Compound, Space group, Functional, Energy barrier for interlayer sliding [meV Å⁻²], Sliding barrier ΔE_slide (larger value if there are two inequivalent gaps) [meV Å⁻²]
rhombohedral CoO₂, No. 166, r²SCAN+U+rVV10, 1.51, 1.51